Calculated properties

crystal & theory & spin moment of Gd [μB] \\
\hline
rocksalt gadolinium arsenide & rVV10 & 6.94 \\